{"formula": "ZrNb2Si2C5", "sg": "P3m1", "xc": "PBEsol", "volume of the unit cell [Å³]": 128.5, "number of formula units Z": 1}
{"formula": "RbKPb2Sb2", "sg": "P4mm", "xc": "vdW-DF2", "volume of the unit cell [Å³]": 261.6, "number of formula units Z": 1}
{"formula": "CrFe5Pd2", "sg": "I4/mmm", "xc": "r²SCAN", "remark": "doubtful: the cells may be in different spin or electronic states, so their differences needn't come from the stated change", "volume of the unit cell (16 atoms) [Å³]": 213.5}
{"formula": "SiC (carborundum)", "sg": "Pm", "xc": "PBE", "volume of the unit cell [Å³]": 176.6, "number of formula units Z": 8}
{"formula": "Cs2GeF6 (caesium hexafluorogermanate)", "sg": "Fm-3m", "xc": "SevenNet-l3i5 (machine-learned potential)", "volume of the unit cell [Å³]": 774.6, "number of formula units Z": 4}
{"formula": "Pb5SnSe6", "sg": "C2/m", "xc": "PBEsol", "volume of the unit cell [Å³]": 672.3, "number of formula units Z": 2, "volume per atom [Å³]": 28.01}
{"formula": "Zn (zinc metal)", "sg": "Cmcm", "xc": "PBEsol", "volume of the unit cell [Å³]": 57.11, "number of atoms in the cell": 4}
{"formula": "Tc2Fe3Al3", "sg": "Immm", "xc": "r²SCAN", "volume of the unit cell [Å³]": 211.0, "number of formula units Z": 2}
{"formula": "Sc4PAsSb2", "sg": "P2/m", "xc": "r2SCAN+SOC", "volume of the unit cell (8 atoms) [Å³]": 178.8}
{"formula": "CaLuCuSe3", "sg": "Cmcm", "xc": "HSE06", "volume of the unit cell [Å³]": 547.2, "number of atoms in the cell": 24}
{"formula": "hexagonal cadmium(II) selenide", "xc": "PET-OMat-S (machine-learned potential)", "volume of the unit cell (Z = 2) [Å³]": 119.6}
{"formula": "GdIr4B4", "sg": "P42/n", "xc": "r²SCAN", "volume of the unit cell (18 atoms) [Å³]": 230.0, "volume per atom [Å³]": 12.78}
{"formula": "L11 PdAg", "sg": "R-3m", "xc": "SevenNet-0 (machine-learned potential)", "volume of the unit cell (hexagonal axes, 6 atoms) [Å³]": 100.9}
{"formula": "Rh3Pt3B2", "sg": "Cmcm", "xc": "r²SCAN", "volume of the unit cell [Å³]": 412.5, "number of formula units Z": 4, "volume per atom [Å³]": 12.89}
{"formula": "K2SbBr5", "sg": "C2", "xc": "MACE-MPA-0 (machine-learned potential)", "volume of the unit cell [Å³]": 722.7, "number of formula units Z": 2}
{"formula": "Zr2Mg3Ge", "sg": "Pmm2", "xc": "PBEsol", "volume of the unit cell [Å³]": 120.4, "number of atoms in the cell": 6, "volume per atom [Å³]": 20.07}
{"formula": "SrCaO2", "sg": "P4/mmm", "xc": "LDA", "volume of the unit cell [Å³]": 59.44, "number of formula units Z": 1}
{"formula": "KLiSe2", "sg": "P63/mmc", "xc": "PBEsol", "volume of the unit cell [Å³]": 215.4, "number of formula units Z": 2}
{"formula": "CaLa2NiO6", "sg": "Cmc21", "xc": "r2SCAN+U", "volume of the unit cell (40 atoms) [Å³]": 610.4}
{"formula": "Pb3SnTe4", "sg": "P4/mmm", "xc": "r2SCAN+rVV10", "volume of the unit cell [Å³]": 268.7, "number of atoms in the cell": 8}
{"formula": "TiV2S7", "sg": "P-1", "xc": "HSE06+D3", "volume of the unit cell [Å³]": 688.4, "number of atoms in the cell": 40}
{"formula": "EuIr4In2Ge4", "sg": "I-42m", "xc": "r²SCAN", "volume of the unit cell [Å³]": 419.8, "number of atoms in the cell": 22, "volume per atom [Å³]": 19.08}
{"formula": "GeAs2", "sg": "Pa-3", "xc": "LDA", "volume of the unit cell (12 atoms) [Å³]": 239.5}
{"formula": "Nb2S3", "sg": "R-3m", "xc": "HSE06+D3", "volume of the unit cell (hexagonal axes, 15 atoms) [Å³]": 249.9}
{"formula": "TaS (tantalum monosulfide)", "sg": "I41md", "xc": "PET-MAD-S 1.6 (machine-learned potential)", "volume of the unit cell (Z = 4) [Å³]": 122.7}
{"formula": "ScNiP", "sg": "F-43m", "xc": "PBEsol", "volume of the unit cell (Z = 4) [Å³]": 177.2, "volume per atom [Å³]": 14.77}
{"formula": "SrB2S4", "sg": "Cccm", "xc": "r²SCAN", "volume of the unit cell [Å³]": 549.1, "number of formula units Z": 4, "volume per atom [Å³]": 19.61}
{"formula": "CaPtO3", "sg": "P6322", "xc": "r²SCAN", "volume of the unit cell (Z = 2) [Å³]": 137.5}
{"formula": "ZrS2 (zirconium(IV) sulfide)", "sg": "I41/amd", "xc": "GFN1-xTB (tight binding)", "remark": "doubtful: it relaxed to a cell whose proportions differ from the given one's by over 8%", "volume of the unit cell [Å³]": 287.6, "number of atoms in the cell": 12, "volume per atom [Å³]": 23.97}
{"formula": "Cu4TeSeS6", "sg": "P1", "xc": "PBEsol", "remark": "doubtful: it relaxed to a cell whose proportions differ from the given one's by over 8%", "volume of the unit cell (12 atoms) [Å³]": 225.9}
{"formula": "HfCoNiSi2", "sg": "I-4m2", "xc": "PBEsol", "volume of the unit cell [Å³]": 131.0, "number of formula units Z": 2, "volume per atom [Å³]": 13.10}
{"formula": "Eu2YO4Br", "sg": "R-3m", "xc": "r²SCAN", "volume of the unit cell (hexagonal axes) [Å³]": 411.8, "number of formula units Z": 3}